Calculated properties

Task: estimate the r²SCAN result for ThIrCd in P-62m.
Answer: unit cell volume (Z = 3) 201.2 Å³